First-principles data

* Al5Ir2(0001) surface in P6_3/mmc, top layer 3 Al, then Ir4Al3: r2SCAN work function 3.87 eV
* CoPd2Te2 in Ibam: r2SCAN N(EF) including spin-orbit coupling 0.39 per eV per atom